Hf2ZnO (Cmcm) | r²SCAN | volume of the unit cell (16 atoms): 238.4 Å³
Ti2SnO5 (P2_1/m) | r2SCAN+rVV10 | unit-cell volume: 1043 Å³ | number of formula units Z: 10
PdPt2Al6 (P-3m1) | GGA-PBEsol | unit cell volume (Z = 1): 153.5 Å³ | volume per atom: 17.05 Å³
Fe6Pd6Pt (R-3) | GGA-PBE | cell volume V (hexagonal axes, Z = 3): 548.7 Å³
Sc5HfN6 (C2/m) | r²SCAN | cell volume V: 273.1 Å³ | number of formula units Z: 2 | volume per atom: 11.38 Å³
SnGe6C (Pm) | SOGGA11 | cell volume (Z = 1): 166.4 Å³
γ-MoC (P-6m2) | GGA-PBEsol | conventional cell volume: 20.34 Å³ | number of atoms in the cell: 2
Sc4Bi3Te (Cmmm) | r2SCAN+SOC | unit-cell volume (Z = 2): 426.1 Å³